Simulation summary

Crystal & Space group & Functional & Remark & Result \\
\hline
monoclinic CoCu₂Pd₃In₆ & P2/m & PBE & - & magnetic moment 0.50 μB/formula unit \\
tetragonal V₈MnAl & P4/m & r2SCAN & the magnetic order is undecided & magnetic moment per formula unit 2.45 μB \\
VPd2Pt & P4/mmm & r2SCAN & other calculations of this phase find no net moment & total spin moment 1.33 μB/formula unit \\
monoclinic Co₄NiCu₃ & P2 & r2SCAN & another spin order may be lower & net magnetic moment 8.12 μB per formula unit \\
Sr2CuAuO4 & P4/mmm & LAK & - & net magnetic moment 0.29 μB per formula unit \\
monoclinic Na₂Zn₂O₃ & P2₁/c & HSE06 & - & net moment 0.00 μB per formula unit \\
monoclinic CsNpGeI₆ & C2 & r²SCAN+rVV10 & - & net moment 4.00 μB/formula unit \\
Ni21Al2B6 & Fm-3m & PBE & - & total magnetic moment 0.00 μB/formula unit \\
orthorhombic K₂AuCoO₄ & Amm2 & HISS & another spin order may be lower & total magnetic moment 2.0 μB/formula unit \\
Sr4Ta2O9 & P-3c1 & HSE06 & - & total spin moment 0.00 μB/formula unit \\
cubic TiTaFeRu & F4̄3m & r2SCAN & - & magnetic moment per formula unit 0.00 μB \\
inverse trirutile Cr₂TeO₆ & - & PBE & not the ground state & net moment 5.91 μB per formula unit \\
ZrHSe & P-6m2 & r²SCAN+rVV10 & - & total magnetic moment 0.00 μB per formula unit \\
monoclinic CoNi₂ & C2/m & r2SCAN & - & magnetic moment 3.29 μB/formula unit \\
tetragonal Ti₂Nb₂AgCu₅ & P4mm & r2SCAN & another spin order may be lower & total magnetic moment per formula unit 1.17 μB \\
γ′-AlCo₃ & - & PBEsol+SOC & - & magnetic moment 3.78 μB/formula unit \\
cubic Cr₃Ga & Pm3̄n & r2SCAN & - & total magnetic moment 0.00 μB per formula unit \\
tetragonal Pb₂TiTaO₆ & P4/mmm & HSE06 & doubtful & net magnetic moment 0.00 μB per formula unit \\
1T-niobium diselenide & - & r²SCAN+rVV10 & - & net magnetic moment 0.00 μB/formula unit \\
Hg2Cd & I4/mmm & r2SCAN & - & magnetic moment per formula unit 0.00 μB \\
GdF3 & P63/m & WC & - & total magnetic moment 7.0 μB per formula unit \\
tetragonal TlIF₄ & I4/mcm & HSE06 & - & magnetic moment 0.00 μB per formula unit \\
orthorhombic Ti₄MoN₃ & Cmcm & r2SCAN & - & total spin moment 0.00 μB/formula unit \\
hexagonal ScMn₆Si₆ & P6/mmm & r2SCAN & - & magnetic moment 0.00 μB per formula unit \\